Simulation summary

crystal & symmetry & system & method & result \\
\hline
Nb21S8 & I4/m & at 300 K & r2SCAN & κ-weighted median phonon group velocity for transport along the least conductive direction 2.5 km s⁻¹; median lifetime of phonons carrying heat along the worst-conducting direction 19 ps \\
CuAuSe2S2 & P21/m & at 300 K & r2SCAN & median group velocity of heat-carrying phonons along the direction of highest thermal conductivity 1.6 km s⁻¹; median τ of heat-carrying phonons along the κ$_{max}$ direction 35 ps \\
SrBiO2Br & Cmcm & at 300 K & r2SCAN & median group velocity of heat-carrying phonons along the direction of highest thermal conductivity 1.8 km s⁻¹; median τ of heat-carrying phonons along the κ$_{max}$ direction 8.6 ps \\
ordered Ge$_{0.75}$Si$_{0.25}$O$_{2}$ & P3$_{2}$21 & for T = 300 K & r2SCAN & κ-weighted median phonon group velocity for transport along the least conductive direction 1.9 km s⁻¹; median lifetime of phonons carrying heat along the worst-conducting direction 20 ps \\